Simulation summary

crystal	symmetry	method	μ$_{spin}$(Co) [Bohr magnetons]	μ$_{spin}$(Fe) [Bohr magnetons]
Co2FeGa	Fm-3m	PBE0	1.53	3.20